DFT results

Y-Ru-In compound Y$_{4}$Ru$_{2}$In$_{5}$ (P2/m) / DFT-r2SCAN / elastic tensor component C$_{11}$: 125 GPa / elastic tensor component C$_{12}$: 45.8 GPa / elastic tensor component C$_{13}$: 49.4 GPa / elastic tensor component C$_{22}$: 61.2 GPa / elastic tensor component C$_{23}$: 68.1 GPa / elastic tensor component C$_{33}$: 99.3 GPa
Sr2YPd4Ga3 (P-4m2) / DFT-r2SCAN / elastic tensor component C$_{11}$: 93.0 GPa / elastic tensor component C$_{12}$: 64.0 GPa / elastic tensor component C$_{13}$: 66.9 GPa / elastic tensor component C$_{33}$: 113 GPa / elastic tensor component C$_{44}$: 21.3 GPa / elastic tensor component C$_{66}$: 26.8 GPa
AuBiOSe (P2$_{1}$) / DFT-r2SCAN / elastic tensor component C$_{46}$: -1.6 GPa
AsGe$_{2}$Hg$_{2}$P$_{3}$ (C2) / DFT-r2SCAN / elastic tensor component C$_{44}$: 49.0 GPa / elastic tensor component C$_{55}$: 32.4 GPa / elastic tensor component C$_{66}$: 50.4 GPa / elastic tensor component C$_{15}$: -14.2 GPa / elastic tensor component C$_{25}$: 1.3 GPa / elastic tensor component C$_{35}$: 11.0 GPa
titanium tantalum aluminum carbide (Ti$_{2}$TaAlC$_{2}$) (P6$_{3}$/mmc) / DFT-r2SCAN / elastic tensor component C$_{11}$: 369 GPa / elastic tensor component C$_{12}$: 93.1 GPa / elastic tensor component C$_{13}$: 99.9 GPa / elastic tensor component C$_{33}$: 309 GPa / elastic tensor component C$_{44}$: 141 GPa
Y2Zn7Ga (P-4m2) / DFT-r2SCAN / elastic tensor component C$_{11}$: 136 GPa / elastic tensor component C$_{12}$: 51.1 GPa / elastic tensor component C$_{13}$: 69.6 GPa / elastic tensor component C$_{33}$: 126 GPa / elastic tensor component C$_{44}$: 48.2 GPa / elastic tensor component C$_{66}$: 41.0 GPa
CaCrLaMoO$_{6}$ (Pc) / r2SCAN+U / elastic tensor component C$_{11}$: 284 GPa / elastic tensor component C$_{12}$: 167 GPa / elastic tensor component C$_{13}$: 115 GPa / elastic tensor component C$_{22}$: 273 GPa / elastic tensor component C$_{23}$: 107 GPa / elastic tensor component C$_{33}$: 342 GPa
litidionite (CuKNaO$_{10}$Si$_{4}$) / DFT-r2SCAN / elastic tensor component C$_{45}$: -4.9 GPa / elastic tensor component C$_{46}$: 0.5 GPa / elastic tensor component C$_{56}$: -1.0 GPa
scandium titanium zinc nitride (Sc$_{2}$TiZnN) (P4/mmm) / DFT-r2SCAN / elastic tensor component C$_{11}$: 269 GPa / elastic tensor component C$_{12}$: 43.5 GPa / elastic tensor component C$_{13}$: 64.2 GPa / elastic tensor component C$_{33}$: 292 GPa / elastic tensor component C$_{44}$: 100 GPa / elastic tensor component C$_{66}$: 87.7 GPa
palladium titanium sulfide (PdTi$_{4}$S$_{8}$) (C2/m) / DFT-r2SCAN / elastic tensor component C$_{44}$: 20.3 GPa / elastic tensor component C$_{55}$: 21.5 GPa / elastic tensor component C$_{66}$: 57.8 GPa / elastic tensor component C$_{15}$: 4.5 GPa / elastic tensor component C$_{25}$: -5.2 GPa / elastic tensor component C$_{35}$: -0.4 GPa
C$_{2}$H$_{10}$Ce$_{2}$F$_{10}$N$_{2}$ (C2/c) / r2SCAN+rVV10 / elastic tensor component C$_{46}$: 5.6 GPa
Ta-Pd-Al compound TaPd$_{5}$Al (P4/mmm) / DFT-r2SCAN / elastic tensor component C$_{11}$: 266 GPa / elastic tensor component C$_{12}$: 148 GPa / elastic tensor component C$_{13}$: 143 GPa / elastic tensor component C$_{33}$: 252 GPa / elastic tensor component C$_{44}$: 89.9 GPa / elastic tensor component C$_{66}$: 88.7 GPa
lanthanum chromium boride (La$_{2}$CrB$_{10}$) (Pbam) / DFT-r2SCAN / elastic tensor component C$_{44}$: 115 GPa / elastic tensor component C$_{55}$: 115 GPa / elastic tensor component C$_{66}$: 196 GPa
C12H15BrN2O2 (P21/m) / r2SCAN+rVV10 / elastic tensor component C$_{11}$: 20.4 GPa / elastic tensor component C$_{12}$: 5.6 GPa / elastic tensor component C$_{13}$: 13.8 GPa / elastic tensor component C$_{22}$: 24.4 GPa / elastic tensor component C$_{23}$: 2.9 GPa / elastic tensor component C$_{33}$: 34.2 GPa
Ti-Ni-Au compound Ti$_{8}$NiAu$_{3}$ (P4/mmm) / DFT-r2SCAN / elastic tensor component C$_{11}$: 234 GPa / elastic tensor component C$_{12}$: 79.6 GPa / elastic tensor component C$_{13}$: 130 GPa / elastic tensor component C$_{33}$: 176 GPa / elastic tensor component C$_{44}$: 91.2 GPa / elastic tensor component C$_{66}$: 49.6 GPa
hafnium zirconium arsenide (HfZr$_{3}$As$_{4}$) (P3m1) / DFT-r2SCAN / elastic tensor component C$_{11}$: 187 GPa / elastic tensor component C$_{12}$: 88.6 GPa / elastic tensor component C$_{13}$: 96.9 GPa / elastic tensor component C$_{33}$: 219 GPa / elastic tensor component C$_{44}$: 116 GPa / elastic tensor component C$_{14}$: 0.0 GPa